DFT results

We ran r2SCAN on VAlB in Cmcm, orthorhombic and found that its volume is 10.8 A^3/atom.